DFT results

Ba3As2P4O16 [C2/c], interstitial As; HSE06 (remark: further charges may be stable); transition level above valence band (+3/+2): 2.49 eV; transition level below conduction band (+3/+2): 3.68 eV; transition level above valence band (+2/+1): 2.51 eV; transition level below conduction band (+2/+1): 3.66 eV; transition level above valence band (+1/0): 2.87 eV; transition level below conduction band (+1/0): 3.30 eV
BaTe3 [P-421m, tetragonal], hydrogen interstitial; r2SCAN+rVV10 with HSE06 band edges (remark: further charges may be stable); transition level above valence band (+1/-1): 0.91 eV; transition level below conduction band (+1/-1): 0.58 eV
ordered Ga0.875Al0.125Sb [F-43m, cubic], hydrogen interstitial; HSE06; transition level above valence band (+1/-1): 0.47 eV; transition level below conduction band (+1/-1): 0.46 eV
Na2CuH3 [Cmce, orthorhombic], hydrogen self-interstitial; HSE06; transition level above valence band (+1/0): 1.58 eV; transition level below conduction band (+1/0): 2.07 eV; transition level above valence band (0/-1): 1.73 eV; transition level below conduction band (0/-1): 1.92 eV
scheelite-type CaWO4, calcium self-interstitial; r2SCAN with HSE06 band edges (remark: further charges may be stable); transition level above valence band (+2/+1): 3.87 eV; transition level below conduction band (+2/+1): 1.82 eV; transition level above valence band (+1/0): 4.55 eV; transition level below conduction band (+1/0): 1.13 eV
SiSeS [P21/c, monoclinic], nitrogen substituting for sulfur; r2SCAN+rVV10 with HSE06 band edges; transition level above valence band (0/-1): 1.04 eV; transition level below conduction band (0/-1): 2.66 eV
Ba5Si2N6 [P212121, orthorhombic], aluminum substituting for silicon, Wyckoff position 4a (0.19, 0.38, 0.15); r2SCAN with HSE06 band edges; transition level above valence band (0/-1): 0.70 eV; transition level below conduction band (0/-1): 1.77 eV
beta-NaFeO2-type ZnGeN2, zinc on the germanium site; r2SCAN with HSE06 band edges; transition level above valence band (-1/-2): 1.72 eV; transition level below conduction band (-1/-2): 1.53 eV